At the r2SCAN level, chalcopyrite silver gallium sulfide (space group No. 122) shows a shear modulus μ of 20.2 GPa, an E-modulus of 55.2 GPa, a Poisson's ratio ν of 0.37, a crystal density of 4.66 g/cm^3, an inverse volume compressibility of 68.2 GPa and a universal anisotropic index of 0.72. In experiments on it, the shear modulus is 19 GPa, the Young's modulus is 52 GPa, the Poisson's ratio is 0.37, the density is 4.72 g/cm³ (chalcopyrite, X-ray) and the bulk modulus is 66.8 GPa.

At the r2SCAN level, SrCa2Zn6 (space group No. 191) shows a shear modulus μ of 19.6 GPa, an E-modulus of 51.0 GPa, a Poisson's ratio ν of 0.30, a crystal density of 4.56 g/cm^3, an inverse volume compressibility of 40.5 GPa and a universal anisotropic index of 0.47.

At the r2SCAN+rVV10 level, Cs2KInBr6 (space group No. 14) shows a shear modulus μ of 5.1 GPa, an E-modulus of 13.9 GPa, a Poisson's ratio ν of 0.37, a crystal density of 4.02 g/cm^3, an inverse volume compressibility of 18.0 GPa and a universal anisotropic index of 2.8.

According to r2SCAN, ordered Mg0.25Zn0.75O (space group No. 221) has a shear modulus μ of 88 GPa and an E-modulus of 229 GPa.

According to r2SCAN, Sr8Rh3TaO16 (space group No. 82) has a shear modulus μ of 62.0 GPa, an E-modulus of 162 GPa, a Poisson's ratio ν of 0.30, a crystal density of 6.17 g/cm^3, an inverse volume compressibility of 137 GPa and a universal anisotropic index of 0.32.

At the r2SCAN level, TaSn (space group No. 198) shows a shear modulus μ of 47.3 GPa, an E-modulus of 129 GPa, a Poisson's ratio ν of 0.36, a crystal density of 12.5 g/cm^3, an inverse volume compressibility of 155 GPa and a universal anisotropic index of 0.26.

According to r2SCAN, Sr2Pd3Si2 (space group No. 12) has a shear modulus μ of 28.9 GPa, an E-modulus of 76.1 GPa, a Poisson's ratio ν of 0.32, a crystal density of 6.16 g/cm^3, an inverse volume compressibility of 69.4 GPa and a universal anisotropic index of 0.99.

According to r2SCAN, NiCu4Au3 (space group No. 139) has a shear modulus μ of 49.7 GPa, an E-modulus of 136 GPa, a Poisson's ratio ν of 0.36, a crystal density of 13.7 g/cm^3, an inverse volume compressibility of 166 GPa and a universal anisotropic index of 0.95.

At the r2SCAN level, Y2IrO6 (space group No. 14) shows a shear modulus μ of 39.8 GPa, an E-modulus of 99.9 GPa, a Poisson's ratio ν of 0.25, a crystal density of 6.60 g/cm^3, an inverse volume compressibility of 45.7 GPa and a universal anisotropic index of 3.5.

At the r2SCAN level, magnesium ditelluride (MgTe2) (space group No. 58) shows a shear modulus μ of 20 GPa and an E-modulus of 51 GPa.

At the r2SCAN level, RuAsSe (space group No. 4) shows a shear modulus μ of 99.6 GPa, an E-modulus of 244 GPa, a Poisson's ratio ν of 0.22, a crystal density of 7.96 g/cm^3, an inverse volume compressibility of 146 GPa and a universal anisotropic index of 0.34. In the lab, RuAsSe (arsenopyrite type, P21/c) shows a density of 8.11 g/cm³ (298 K, X-ray density).

At the r2SCAN level, Sc12Ti3Fe5Ni3Be (space group No. 160) shows a shear modulus μ of 39 GPa and an E-modulus of 101 GPa.

At the r2SCAN level, LaNi3In6 (space group Pmmn) shows a shear modulus μ of 44.3 GPa, an E-modulus of 113 GPa, a Poisson's ratio ν of 0.28, a crystal density of 8.28 g/cm^3, an inverse volume compressibility of 84.6 GPa and a universal anisotropic index of 0.20.

At the r2SCAN level, LaGa3 (space group No. 12) shows a shear modulus μ of 51.5 GPa, an E-modulus of 125 GPa, a Poisson's ratio ν of 0.22, a crystal density of 6.71 g/cm^3, an inverse volume compressibility of 73.0 GPa and a universal anisotropic index of 0.40.

At the r2SCAN level, Pd5InTe (space group No. 123) shows a shear modulus μ of 38 GPa and an E-modulus of 104 GPa.

According to r2SCAN, Y3PSe2 (space group Immm) has a shear modulus μ of 51.6 GPa, an E-modulus of 128 GPa, a Poisson's ratio ν of 0.24, a crystal density of 5.34 g/cm^3, an inverse volume compressibility of 83.6 GPa and a universal anisotropic index of 0.96.

At the r2SCAN level, WSiO5 (space group No. 15) shows a shear modulus μ of 61.3 GPa, an E-modulus of 148 GPa, a Poisson's ratio ν of 0.21, a crystal density of 5.51 g/cm^3, an inverse volume compressibility of 48.2 GPa and a universal anisotropic index of 5.8.

At the r2SCAN+rVV10 level, Sr6AsP2N (space group P21/c) shows a shear modulus μ of 19.6 GPa, an E-modulus of 51.2 GPa, a Poisson's ratio ν of 0.30, a crystal density of 3.81 g/cm^3, an inverse volume compressibility of 42.8 GPa and a universal anisotropic index of 0.83.

According to r2SCAN, Mg4Pd2In3 (space group No. 12) has a shear modulus μ of 31.5 GPa, an E-modulus of 81.5 GPa, a Poisson's ratio ν of 0.29, a crystal density of 6.01 g/cm^3, an inverse volume compressibility of 62.8 GPa and a universal anisotropic index of 1.1.

At the r2SCAN+rVV10 level, Ba4O3 (space group No. 215) shows a shear modulus μ of 9.3 GPa, an E-modulus of 25.6 GPa, a Poisson's ratio ν of 0.38, a crystal density of 4.53 g/cm^3, an inverse volume compressibility of 35.2 GPa and a universal anisotropic index of 0.85.

At the r2SCAN level, HfCoRuGa (space group No. 216) shows a shear modulus μ of 106 GPa, an E-modulus of 271 GPa, a Poisson's ratio ν of 0.28, a crystal density of 11.9 g/cm^3, an inverse volume compressibility of 207 GPa and a universal anisotropic index of 0.00.

According to r2SCAN, ZrRu3B2 (space group No. 191) has a shear modulus μ of 120 GPa, an E-modulus of 313 GPa, a Poisson's ratio ν of 0.30, a crystal density of 9.16 g/cm^3 and an inverse volume compressibility of 267 GPa.

At the r2SCAN level, Ba5PdAg2 (space group No. 15) shows a shear modulus μ of 6.6 GPa, an E-modulus of 17.5 GPa, a Poisson's ratio ν of 0.32, a crystal density of 4.90 g/cm^3, an inverse volume compressibility of 15.9 GPa and a universal anisotropic index of 0.87.

According to r2SCAN, La2Ir2Ga3 (space group No. 12) has a shear modulus μ of 35.9 GPa, an E-modulus of 96.8 GPa, a Poisson's ratio ν of 0.35, a crystal density of 10 g/cm^3, an inverse volume compressibility of 104 GPa and a universal anisotropic index of 1.4.

According to r2SCAN, Rh2CoSb (space group I4/mmm) has a shear modulus μ of 84.1 GPa, an E-modulus of 221 GPa, a Poisson's ratio ν of 0.32, a crystal density of 11 g/cm^3, an inverse volume compressibility of 201 GPa and a universal anisotropic index of 0.33.

At the r2SCAN+rVV10 level, C3H15Cl3MnNO3P (space group P21) shows a shear modulus μ of 11.1 GPa, an E-modulus of 28.2 GPa, a Poisson's ratio ν of 0.27, a crystal density of 1.85 g/cm^3, an inverse volume compressibility of 20.7 GPa and a universal anisotropic index of 0.23.

According to r2SCAN, PdZn5 (space group No. 65) has a shear modulus μ of 38.8 GPa, an E-modulus of 105 GPa, a Poisson's ratio ν of 0.35, a crystal density of 8.64 g/cm^3, an inverse volume compressibility of 119 GPa and a universal anisotropic index of 2.1.

According to r2SCAN, TiTc2Te (space group No. 225) has a shear modulus μ of 99.7 GPa and an E-modulus of 260 GPa.

According to r2SCAN, Ca2Ir4Ga3Sn (space group P-4m2) has a shear modulus μ of 31.3 GPa, an E-modulus of 86.9 GPa, a Poisson's ratio ν of 0.39, a crystal density of 10.3 g/cm^3, an inverse volume compressibility of 125 GPa and a universal anisotropic index of 0.35.

At the r2SCAN level, Nowotny–Juza LiMgAs shows a shear modulus μ of 6 GPa and an E-modulus of 17 GPa.

According to r2SCAN, benitoite-type BaSi4O9 has a shear modulus μ of 82 GPa and an E-modulus of 207 GPa.

At the r2SCAN level, Sc4BS3 (space group No. 65) shows a shear modulus μ of 75.4 GPa, an E-modulus of 182 GPa, a Poisson's ratio ν of 0.21, a crystal density of 3.47 g/cm^3, an inverse volume compressibility of 104 GPa and a universal anisotropic index of 0.15.